Crystal & Symmetry & Theory & ε″ (interband, 3 eV) & ε″ (interband, 5 eV) \\
\hline
Rh₃NiAs₂ & Ibam & r²SCAN & 17 & 8.8 \\